Calculated properties

We ran OFR2 on trigonal Hf2Nb2CN (P3m1) and found that its density of states within about 0.2 eV of the Fermi level is 0.626 states/eV per atom.
When tetragonal intermetallic Sr5Cu2Zn (I4/mcm) is calculated with DFT (r2SCAN), the bulk modulus is 23 GPa.
We ran r2SCAN+rVV10 with HSE06 band edges on rhombohedral La4Ti3O12(0001) grown on trigonal SiO2(10-10) and found that its valence offset (film less substrate) is 1.68 eV and its conduction offset (film less substrate) is -1.69 eV.
We ran r2SCAN+rVV10 on tetragonal Cs3KSe2 (cesium potassium selenide) (P-4m2) and found that its electron effective mass is 0.35 electron masses.
We ran DFT (r2SCAN) on orthorhombic BaSi2O5 (110) (top layer O, then O and SiO) and found that its surface energy is 1.22 J/m².
We ran DFT (r2SCAN) on orthorhombic MnAlSi (manganese aluminum silicide) (Pnma) (at 300 K) and found that its lattice thermal conductivity within one 100 nm grain (a) is 16 W/(m K), its lattice thermal conductivity within one 100 nm grain (b) is 17 W/(m K) and its lattice thermal conductivity within one 100 nm grain (c) is 16 W/(m K).
We ran PET-OMAD-S (machine-learned potential) on tetragonal BaMgTe2 (barium magnesium telluride) (P4/mmm) and found that its lowest optical phonon at the zone centre (negative if imaginary) is -104.9 cm⁻¹.
When monoclinic Co3Mn2Cr3O16 (cobalt manganese chromium oxide) (Cm) is calculated with hybrid DFT (HSE06), the sizes of the largest moments within atomic spheres (Mn) is 2.71 μB, the sizes of the largest moments within atomic spheres (Cr) is 1.71 μB, the sizes of the largest moments within atomic spheres (Co) is 1.11 μB and the sizes of the largest moments within atomic spheres (O) is 0.14 μB.
We ran r2SCAN with HSE06 band edges on a F-for-O substitution in brookite (TiO2) (site 8c at 0.18 0.51 0.35) (remark: further charges may be stable) and found that its unpaired electrons (charge +1) is 0.00 and its unpaired electrons (charge 0) is 1.
When MgAl3As3Te (Pca21) is calculated with hybrid DFT (HSE06), the computed least direct gap is 2.39 eV, the computed band gap with spin-orbit coupling is 2.26 eV, the density is 3.78 g/cm³ and the energy above competing phases is 47 meV/atom.
When CdSiP2 (I-42d) is calculated with DFT (r2SCAN), the density is 3.97 g/cm³, the energy above competing phases is -114 meV/atom and the cohesive energy is 3.42 eV/atom. In experiments on CdSiP2 (I-42d), the density is 4 g/cm³ (chalcopyrite).
We ran r2SCAN+rVV10 on Fd-3m MgAl2O4(111) on R-3 CaPtF6(01-12) and found that its work of separation is 1.45 J/m², its shortest distance across is 1.76 Å and its interface dipole is -2.29 eV.
We ran r2SCAN+U on trigonal YFeIrO6 (yttrium iron iridium oxide) (P-31c) and found that its electron effective mass is 1.00 electron masses.
We ran DFT (r2SCAN) on CaAg2Ge (P4/nmm) and found that its resistivity times mean free path along worst axis is 690 ×10⁻¹⁶ Ω m².
We ran r2SCAN shifted to the HSE06 gap on K4YPu3O12 (I4/mmm) and found that its computed onset above band gap is 0.46 eV, its onset of direct absorption at 10 per μm is 2.63 eV, its direct absorption at 589 nm is 0.00 per μm and its efficiency of an ideal solar cell 0.5 μm thick by direct absorption is 9.5 %.
When tetragonal intermetallic Pt9ZnGa2 (P4/mmm) is calculated with DFT (r2SCAN), the interband ε2 (3 eV) is 15 and the interband ε2 (5 eV) is 5.9.
We ran DFT (r2SCAN) on orthorhombic intermetallic Sr4Pt3Au (Pmm2) and found that its plasma frequency is 3.32 eV, its rms Fermi velocity is 6.43 ×10⁵ m/s, its resistivity times mean free path is 30.3 ×10⁻¹⁶ Ω m², its lowest plasma frequency is 2.39 eV, its highest plasma frequency is 3.94 eV and its resistivity times mean free path along best axis is 23.0 ×10⁻¹⁶ Ω m².
When orthorhombic Mg2Cd3Se5 (magnesium cadmium selenide) (Cmc2_1) is calculated with r2SCAN+rVV10, the formation energy is -1.02 eV per atom.
We ran r2SCAN+rVV10 on Ba12Pd5Pt (C2/m) and found that its plasma frequency is 2.16 eV, its rms Fermi velocity is 4.29 ×10⁵ m/s, its resistivity times mean free path is 46.4 ×10⁻¹⁶ Ω m², its lowest plasma frequency is 2.13 eV, its highest plasma frequency is 2.20 eV and its resistivity times mean free path along best axis is 42.6 ×10⁻¹⁶ Ω m².
When orthorhombic Cs2ZnI4 (cesium zinc iodide) (Pnma) is calculated with r2SCAN+rVV10, the electron density of states mass is 0.74 m_e, the effective density of conduction states at 300 K is 1.6e+19 per cm³, the distance to the next conduction band is 0.00 eV, the hole mass is 1.0 m_e, the hole density of states mass is 2.0 m_e and the effective density of valence states at 300 K is 7.3e+19 per cm³.
When orthorhombic TlLa2AgS4 (thallium lanthanum silver sulfide) (Cmcm) is calculated with r2SCAN+rVV10, the distance to the next valence band is 0.04 eV.
We ran DFT (r2SCAN) on the (110) facet of cubic V7Ge (vanadium germanide) (Pm-3) (top layer half a plane of V, then 2 V and VGe) and found that its tensile surface stress averaged over directions is 1.3 N/m.
We ran the RPA on formation and cohesion (on r2SCAN's orbitals) on orthorhombic La2Sc2O5 (lanthanum scandium oxide) (Imma) and found that its formation energy by the RPA is -3.40 eV per atom.
When cubic intermetallic Y12Fe6Al (Im-3) is calculated with DFT (r2SCAN), the volume is 24.8 Å³ per atom.